Calculated properties

C₁₄H₁₆MnN₂O₆ (space group No. 14) / r2SCAN+rVV10 / magnetisation 0.16 T